First-principles data

Calculations on ZnK2P2O7 in C2, #5 with DFT (r2SCAN) yield a unit cell volume of 373.2 Å³, a number of atoms in the cell of 24 and a volume per atom of 15.55 Å³.

With SevenNet-l3i5 (machine-learned potential), we obtain for Sr2Pd2Ag in P4/mbm a unit cell volume of 256.8 Å³, a number of atoms in the cell of 10 and a volume per atom of 25.68 Å³.

With EAM (force field), we obtain for AlPtCoTa in Pmma, #51 a unit cell volume (8 atoms) of 118.9 Å³.

With DFT (r2SCAN), we obtain for Cu2ScKP2 in P-3m1, #164 a unit cell volume (6 atoms) of 112.9 Å³ and a volume per atom of 18.82 Å³.

Calculations on InTlZnO4 in R3m, #160 with DFT (r2SCAN) yield a unit cell volume (hexagonal axes, Z = 3) of 285.7 Å³ and a volume per atom of 13.60 Å³.

Calculations on Gd4C2Cl3 in Pnma, #62 with DFT (r2SCAN) yield a unit cell volume (Z = 4) of 781.6 Å³.

Calculations on TiLiNaS3 in Cm, #8 with r2SCAN+rVV10 yield a unit cell volume (Z = 2) of 221.2 Å³.

With PET-OMat-S (machine-learned potential), we obtain for WHfN in P4/nmm, #129 a unit cell volume of 80.36 Å³, a number of formula units Z of 2 and a volume per atom of 13.39 Å³.

Calculations on MoTl4O5 in R3c, #161 with DFT (r2SCAN) yield a unit cell volume (hexagonal axes) of 1583 Å³, a number of atoms in the cell of 60 and a volume per atom of 26.38 Å³.

Calculations on Y2Pd2PBiO2 in P4mm with DFT (r2SCAN) yield a unit cell volume (8 atoms) of 148.4 Å³.

Calculations on NbScO4 in C2/m, #12 with r2SCAN+D3(BJ)-ATM yield a unit cell volume of 327.3 Å³, a number of formula units Z of 4 and a volume per atom of 13.64 Å³.

With r2SCAN+D3(BJ), we obtain for V2W2S5Te3 in Pm, #6 a unit cell volume of 248.8 Å³, a number of atoms in the cell of 12 and a volume per atom of 20.74 Å³.

With SevenNet-0+D3(BJ) (machine-learned potential), we obtain for NbTaK2O6 in Fm-3m, #225 a unit cell volume of 520.3 Å³ and a number of formula units Z of 4.

With DFT (r2SCAN), we obtain for KNF6 in R-3m, #166 a unit cell volume (hexagonal axes) of 305.3 Å³ and a number of formula units Z of 3.

With PBEsol0+SOC, we obtain for Hg4SSeTe2 in I-42m, #121 a unit cell volume of 476.6 Å³ and a number of formula units Z of 2.

With DFT-PBEsol, we obtain for ilmenite-type ZnGeO3 in R-3 a unit cell volume (hexagonal axes, 30 atoms) of 297.2 Å³.